Computed values

ZrAu4 (space group I4/m) was studied in r²SCAN, where its unit cell volume equals 180.4 Å³ and its number of formula units Z equals 2.

orthorhombic GaAlB2Sb4 (space group Pmm2) was studied in HSE, where its unit cell volume (8 atoms) equals 185.4 Å³ and its volume per atom equals 23.17 Å³.

cubic sodium sulfide was studied in PET-OMat-S+D3(BJ) (machine-learned potential), where its unit cell volume (Z = 4) equals 267.1 Å³ and its volume per atom equals 22.25 Å³.

cubic Ba2CuIn (space group Fm-3m) was studied in PET-OMAD-S (machine-learned potential), where its unit cell volume (Z = 4) equals 534.6 Å³ and its volume per atom equals 33.41 Å³.

Within DFT-LDA, tetragonal BaPtAl3 (space group I4mm) is found to have a unit cell volume of 212.5 Å³ and a number of atoms in the cell of 10.

Within DFT-LDA, tetragonal NbRh2Cu (space group P4/mmm) is found to have a unit cell volume of 54.24 Å³, a number of formula units Z of 1 and a volume per atom of 13.56 Å³.

Within DFT-LDA, rhombohedral Bi6O8S (space group R-3) is found to have a unit cell volume (hexagonal axes, 45 atoms) of 771.3 Å³.

orthorhombic ordered Ga0.5Al0.5As (space group Pmc21) was studied in r²SCAN, where its unit cell volume equals 182.6 Å³ and its number of atoms in the cell equals 8.

Within r²SCAN+rVV10, AgTe5 (space group Cmcm) is found to have a unit cell volume of 707.3 Å³ and a number of formula units Z of 4.

Within HSE06+D3, cubic RbAlO2 (rubidium aluminate) (space group Fd-3m) is found to have a unit cell volume of 505.6 Å³ and a number of formula units Z of 8.

Within SevenNet-l3i5 (machine-learned potential), rhombohedral VSiO2 (space group R-3m) is found to have a unit cell volume (hexagonal axes) of 117.6 Å³ and a number of formula units Z of 3.

Within MACE-MPA-0 (machine-learned potential), tetragonal Ca2InGaN2 (space group P4mm) is found to have a unit cell volume of 104.0 Å³ and a number of formula units Z of 1.